{"formula": "Hf5Ti", "sg": "P-62m", "xc": "r2SCAN meta-GGA", "number of interstitial electrons per formula unit": 0.02}
{"formula": "Ba3Ni", "sg": "Cmcm", "xc": "r2SCAN+rVV10", "number of interstitial electrons per formula unit": 0.03}
{"formula": "Y5Sn", "sg": "Cmmm", "xc": "r2SCAN meta-GGA", "number of interstitial electrons per formula unit": 0.47}
{"formula": "La6Pt2N", "sg": "P21/c", "xc": "r2SCAN meta-GGA", "number of interstitial electrons per formula unit": 0.12}
{"formula": "LaSc5Mg4", "sg": "P4/mmm", "xc": "r2SCAN meta-GGA", "number of interstitial electrons per formula unit": 0.09}
{"formula": "La12Ir6Sn", "sg": "Im-3", "xc": "r2SCAN meta-GGA", "number of interstitial electrons per formula unit": 0.62}
{"formula": "Ba4Se3", "sg": "R-3m", "xc": "r2SCAN+rVV10", "number of interstitial electrons per formula unit": 0.51}
{"formula": "Ba2B12H12", "sg": "Fm-3", "xc": "r2SCAN meta-GGA", "number of interstitial electrons per formula unit": 0.02}